DFT results

## Bi2SrS4 (space group Cmcm, No. 63)
HSE results
cell volume V: 733.0 Å³
number of atoms in the cell: 28

## Sc3Si2N3O4 (space group I-4m2)
SevenNet-0 (machine-learned potential) results
unit cell volume: 232.4 Å³
number of atoms in the cell: 24
volume per atom: 9.685 Å³